DFT results

At the BEEF-vdW level, CaPd$_{2}$Sb (space group R$\bar{3}$m) shows a conventional cell volume (hexagonal axes) of 264.8 Å³, a number of formula units Z of 3 and a volume per atom of 22.07 Å³.

According to r²SCAN, BaAgBiS3 (space group P21/m) has a conventional cell volume (Z = 2) of 317.1 Å³.

According to rev-vdW-DF2, MoPtS$_{4}$ (space group P2/m) has a unit cell volume of 111.4 Å³ and a number of atoms in the cell of 6.

At the GGA-PBEsol level, Pd2GaAl2 (space group C2/m) shows a cell volume of 158.4 Å³ and a number of atoms in the cell of 10.

According to rev-vdW-DF2, 3R-TaS2 (space group R3m) has a cell volume (hexagonal axes, 9 atoms) of 174.1 Å³.

At the r²SCAN level, KPbInF$_{6}$ (space group Imma) shows a cell volume of 646.6 Å³, a number of atoms in the cell of 36 and a volume per atom of 17.96 Å³.

According to mBEEF, SrCaPtAl (space group R3m) has a cell volume (hexagonal axes, 12 atoms) of 379.7 Å³.

According to DFT-LDA, Ti$_{2}$MoPd (space group P4/mmm) has a unit cell volume of 59.43 Å³, a number of atoms in the cell of 4 and a volume per atom of 14.86 Å³.

According to SevenNet-l3i5 (machine-learned potential), Hg2Cd2Se3Te (space group Pm) has a unit-cell volume of 255.4 Å³ and a number of formula units Z of 1.

At the r²SCAN level, zinc-blende gallium(III) phosphide (space group F$\bar{4}$3m) shows a unit cell volume of 161.9 Å³ and a number of formula units Z of 4.

At the MACE-MPA-0 (machine-learned potential) level, Mg$_{2}$GeSiO$_{6}$ (space group R3) shows a unit-cell volume (hexagonal axes) of 286.5 Å³ and a number of formula units Z of 3.

At the SCAN+rVV10 level, SeP2O6F2 (space group P-3) shows a unit cell volume of 139.9 Å³ and a number of formula units Z of 1.

According to MACE-MPA-0 (machine-learned potential), SrZrAsPO₈ (space group Cm) has a cell volume of 366.0 Å³, a number of formula units Z of 2 and a volume per atom of 15.25 Å³.

At the GGA-PBE level, Cd$_{4}$S$_{3}$Se (space group P3m1) shows a unit-cell volume of 215.4 Å³, a number of formula units Z of 1 and a volume per atom of 26.93 Å³.

At the GGA-PBEsol level, Sc2TiZnN (space group P4/mmm) shows a conventional cell volume of 76.67 Å³, a number of atoms in the cell of 5 and a volume per atom of 15.33 Å³.

According to r²SCAN, GaGeVO$_{6}$ (space group C2) has a cell volume of 643.3 Å³ and a number of formula units Z of 4.

At the DFT-LDA level, YGaBr$_{6}$ (space group Fm$\bar{3}$m) shows a unit cell volume (32 atoms) of 1134 Å³.

At the GGA-PBEsol level, Ge3O4 (space group Pbam) shows a unit cell volume (Z = 2) of 180.4 Å³.

At the HSE level, Pd4NiAu (space group P4/mmm) shows a unit-cell volume (6 atoms) of 89.47 Å³.

At the HSE level, GaAl$_{3}$P$_{3}$As (space group P3m1) shows a volume of the unit cell (8 atoms) of 168.7 Å³.

At the r²SCAN level, Tl3Mg2F7 (space group I4/mmm) shows a unit cell volume of 364.8 Å³, a number of atoms in the cell of 24 and a volume per atom of 15.20 Å³.

According to rSCAN, Sr$_{3}$CaO$_{4}$ (space group Pm$\bar{3}$m) has a unit cell volume of 131.2 Å³ and a number of formula units Z of 1.

According to r²SCAN, Ti$_{3}$TaS$_{4}$ (space group P$\bar{6}$m2) has a cell volume V (8 atoms) of 119.4 Å³ and a volume per atom of 14.93 Å³.

At the r2SCAN+SOC level, TaNbWMo (space group F$\bar{4}$3m) shows a cell volume V (16 atoms) of 267.7 Å³.